Simulation summary

formula, space group, system, functional, remark, result
NaCl-type lanthanum phosphide, -, -, HSE06+SOC, -, undoped conductivity over relaxation time (300 K) 0.54 ×10¹⁸ per Ω m s; undoped conductivity over relaxation time (600 K) 2.9 ×10¹⁸ per Ω m s; undoped conductivity over relaxation time (900 K) 6.8 ×10¹⁸ per Ω m s
AlGeP, P3m1, "(10-11) surface, ending in Ge over Al, from the bulk band edges", HSE06, -, surface electron affinity 3.74 eV
a-GeSiSe (atomic ratio Ge:Si:Se = 21:15:64), -, -, a learned potential, -, density 3.670 g/cm³; number density 31.572 atoms/nm³; mean coordination 2.710
Al1 Mg14 Sn1, "P312, #149", "neutral magnesium vacancy defect (next to 1 Al, 10 Mg and 1 Sn), 48 atoms/cell", optB88-vdW, -, density of states within about 0.4 eV of the Fermi level 0.449 states/eV per atom
Cu1 P1 Se2 Y4, "P2/m, #10", -, r2SCAN, -, formation energy -1.53 eV per atom
NpSbBr6, C2, -, r2SCAN+rVV10, -, mean Bader charge (Np) 1.96 e; mean Bader charge (Sb) 1.42 e; mean Bader charge (Br) -0.56 e
Ag3 Mn1 S8 Sc3, "R-3m, #166", -, r2SCAN shifted to the HSE06 gap, -, refractive index at 589 nm (across c) 3.30; refractive index at 589 nm (along c) 3.18
Br2 Hg1 I1 K1, "P2_1/m, #11", -, r2SCAN+rVV10, -, energy above hull 40 meV/atom; cohesive energy 2.24 eV/atom; density 4.90 g/cm³; formation energy with spin-orbit coupling -1.021 eV/atom
Gd3NiAlS7, P63, at 300 K, r2SCAN, -, frequency below which heat is carried (50%) 35 cm-1; frequency below which heat is carried (90%) 82 cm-1
Au2 Pt7 Y3, "R-3m, #166", -, r2SCAN, -, interband ε2 (3 eV) 12; interband ε2 (5 eV) 6.2
tetradymite-type Bi2Te2Se, R-3m, "interstitial Se, in the growth that favours it most", r2SCAN+rVV10 with HSE06 band edges, further charges may be stable, formation energy with Fermi level at valence band top (charge +2) 1.26 eV; formation energy with Fermi level at valence band top (charge +1) 1.48 eV; formation energy with Fermi level at valence band top (charge 0) 1.63 eV
Ag3 Fe1 O4, "I-42m, #121", -, r2SCAN+U, -, interband ε2 (0.5 eV) 37; interband ε2 (0.75 eV) 22; interband ε2 (1 eV) 7.3; interband ε2 (1.25 eV) 3.0; interband ε2 (1.5 eV) 1.6; interband ε2 (2 eV) 0.78
Ba2 Ir4 Si5, "Cmcm, #63", -, r2SCAN, -, field gradient Vzz (Ba) 17.7 ×10²¹ V/m²; field gradient's asymmetry (Ba) 0.16; quadrupole coupling size (Ba) 101 MHz; highest NQR line (Ba) 50.8 MHz
Br2 N2 Pb1, "C2/m, #12", -, r2SCAN shifted to the HSE06 gap+SOC, -, refractive index at 589 nm (nearly perpendicular to the ab plane) 1.99; refractive index at 589 nm (along b) 2.10; refractive index at 589 nm (at 7° from a) 2.14
Y3Rh8Zn, R3m, -, r2SCAN, -, formation energy -0.60 eV per atom
"a-Al–Si–Hf–O–N (18.9 at.% Al, 12.3 at.% Si, 7.3 at.% Hf, 49.2 at.% O and 12.3 at.% N)", -, -, r2SCAN+rVV10, a learned potential made the glass, density 4.476 g/cm³; Young's modulus 146.382 GPa; mean coordination of the cations 4.556; mean bond length 1.850 Å; formation energy -2.798 eV/atom
Al2 As1 Sb1, "P-4m2, #115", -, r2SCAN+rVV10 and r2SCAN, -, strongest infrared line 335 cm-1; strongest infrared line's intensity 758 km/mol; total infrared intensity 1170 km/mol; highest polar longitudinal frequency 365 cm-1
MgCr2F12, P-1, -, HSE06, -, sizes of the largest moments within atomic spheres (Cr) 0.83 μB
Al3 Rh4 W1, "P4/mmm, #123", -, PET-OMat-S (machine-learned potential), -, lowest optical phonon at the zone centre (negative if imaginary) 82.44 cm⁻¹
Ag2 Au6 Pt1, "C2/m, #12", -, r2SCAN, -, states at the Fermi level per eV per atom of its element (Pt 5d) 0.43; states at the Fermi level per eV per atom of its element (Ag 4d) 0.051; states at the Fermi level per eV per atom of its element (Au 5d) 0.086
As3 In6 N1 P2, "P3m1, #156", +1% isotropic strain within the (0001) plane, r2SCAN, -, lattice constant a 4.189 Å; lattice constant c 20.26 Å; density 5.337 g/cm³; mean distance to the nearest neighbour 2.500 Å; shortest distance from In to its first shell of neighbours 2.164 Å; longest distance from In to its first shell of neighbours 2.638 Å
O5 Te1 Zr1, "C2/c, #15", -, r2SCAN, -, mean Bader charge (Zr) 2.75 e; mean Bader charge (Te) 3.57 e; mean Bader charge (O) -1.26 e
TiTaMo3, Fmm2, "(100) surface, 9.5 Å film", HSE06, -, work function 3.65 eV
Br6 Mo1 Tl1, "P-1, #2", -, r2SCAN+U+rVV10, -, volume 29.2 Å³ per atom